Task: estimate the hybrid DFT (HSE06) result for amorphous 65.8SiO2-25.5La2O3-8.7Al2O3 (mol%) (remark: a learned potential made the glass).
Answer: computed E_gap (incl. tail states) 5.732 eV